First-principles data

Task: estimate the r²SCAN+rVV10 result for RbPd2Te2 [I4/mmm].
Answer: volumetric mass density 6.94 g/cm^3, energy relative to the most stable decomposition products 98 meV atom⁻¹, E_coh 3.51 eV/atom and density of states at the Fermi level 0.62 per eV per atom

Q: What does r2SCAN give for Ruddlesden–Popper Sr3Ti2O7?
A: The volumetric mass density is 5.05 g/cm^3, the energy relative to the most stable decomposition products is -2 meV atom⁻¹ and the E_coh is 6.28 eV/atom.

Q: What does r2SCAN give for Pd7CuP2 [I4/mmm]?
A: The resistivity–mean free path product along the worst axis is 14.5 ×10⁻¹⁶ Ω m².

Task: estimate the r²SCAN shifted to the HSE06 gap result for tetragonal KCuAsO4 [#82].
Answer: photon energy hν at the 1 per micron onset of direct absorption 3.76 eV, calculated blueshift of the absorption onset from the bandgap 0.00 eV, photon energy hν at the 10 per micron onset of direct absorption 3.78 eV, 589 nm absorption coefficient due to k-conserving transitions 0.00 per μm and ideal solar cell efficiency η (thickness L = 0.5 μm, direct absorption) 0.4 %

Task: estimate the r2SCAN result for trigonal Pd25Ge9 [#147].
Answer: volumetric mass density 10.88 g/cm^3, energy relative to the most stable decomposition products 15 meV atom⁻¹, E_coh 4.48 eV/atom and density of states at the Fermi level 0.38 per eV per atom

Q: What does r²SCAN+rVV10 give for cubic RbAsCl6 [#216]?
A: The atomic volume is 28.9 Å^3/atom.

Task: estimate the PBEsol result for hexagonal CrNi5 [#189].
Answer: compression modulus 245 GPa

Task: estimate the r2SCAN result for monoclinic Hf5ZrN5 [#12].
Answer: resistivity–mean free path product along the worst axis 20.1 ×10⁻¹⁶ Ω m²

Q: What does r2SCAN give for La2Co4SbAs3 [Amm2]?
A: The net magnetization is 0.39 μ_B/atom.

Task: estimate the r²SCAN+rVV10 with HSE06 band edges result for S on Se's site in As2SeS2 [P21/c] (in the growth that favours it most).
Answer: defect formation energy E^f for a mid-gap Fermi level 0.04 eV

Task: estimate the r2SCAN result for tetragonal Sr2Pt3AuAs4 [#115].
Answer: 4p-projected electron count per As site in the occupied bands 3.8 and As 4p-band center vs. E_F (occupied states) -4.00 eV

Q: What does PBEsol+U give for rutile-type NiF2?
A: The low-frequency dielectric constant is 5.2.

Q: What does r²SCAN+rVV10 give for rhombohedral Bi3AsTe6 [#160]?
A: The gravimetric heat capacity at constant volume (298 K) is 0.167 J/(g K).

Task: estimate the HSEsol result for tetragonal V2PdLi [#123].
Answer: electronic density of states near the Fermi level (within about 0.2 eV) 0.572 states/eV per atom

Task: estimate the HSE06 + SOC result for electrons as charge carriers in monoclinic Ba2CaGa2As4 [#12].
Answer: Seebeck coefficient α for a doping density of 1e+18/cm³ at 900 K -177 μV/K, Seebeck coefficient α for a doping density of 1e+19/cm³ at 900 K -300 μV/K, Seebeck coefficient α for a doping density of 1e+20/cm³ at 900 K -212 μV/K and Seebeck coefficient α for a doping density of 1e+21/cm³ at 900 K -35 μV/K

Q: What does r²SCAN with HSE06 band edges give for a cesium vacancy (V_Cs) in trigonal CsNO2 [#152] (remark: further charges may be stable)?
A: The ZPL energy for electron capture by the 0 charge state is 2.35 eV, the lattice reorganization energy λ (e⁻ capture, initial q = 0) is 1.56 eV, the average phonon energy for electron capture in charge state 0 is 116 meV and the classical electron capture barrier for charge state 0 is 0.10 eV.

Q: What does PBEsol give for cubic CoPdAu6 [#225]?
A: The maximum on-site magnetic moment is 1.84 μB, the magnetic polarization J is 0.00 T, the modulus of the electron spin polarization P(E_F) is 0.00 % and the FM stabilisation energy against the most favourable competing order is -13 meV per magnetic atom.

Q: What does r²SCAN+rVV10 give for rhombohedral BaSrNiGa [#160]?
A: The electric field gradient V_zz at Ba is -9.47 ×10²¹ V/m², the barium electric field gradient (EFG) asymmetry parameter is 0.00, the magnitude of C_Q(Ba) is 54.1 MHz, the max. NQR freq. (Ba) is 27.0 MHz, the electric field gradient V_zz at Sr is -1.73 ×10²¹ V/m² and the strontium electric field gradient (EFG) asymmetry parameter is 0.00.

Task: estimate the r²SCAN+rVV10 result for monoclinic Y4PtAuSe2 [#10].
Answer: wavelength at the reflectance minimum 430 nm and R_min at the reflectivity dip 23 %

Task: estimate the AM05 result for tetragonal ordered Cs1.5Rb0.5N3Br [#75] (remark: doubtful).
Answer: direction-averaged hole mass m_h (harmonic mean) 3.222 m_e

Q: What does r2SCAN give for orthorhombic PtAg6Au5 [#71]?
A: The spectral reflectance R(λ) at 450 nm is 50 %, the spectral reflectance R(λ) at 550 nm is 66 %, the spectral reflectance R(λ) at 633 nm is 75 % and the spectral reflectance R(λ) at 650 nm is 76 %.

Task: estimate the r²SCAN+rVV10 result for monoclinic Hg3Ga2I2 [#10].
Answer: electronic density of states at the Fermi level N(E_F) 0.21 per eV per atom

Task: estimate the r2SCAN result for tetragonal La2AgAu3Sn4 [#115].
Answer: ΔH_f -0.62 eV/atom

Task: estimate the r2SCAN result for Sc6CO2N3 [C2/m].
Answer: resistivity–mean free path product along the worst axis 24.4 ×10⁻¹⁶ Ω m²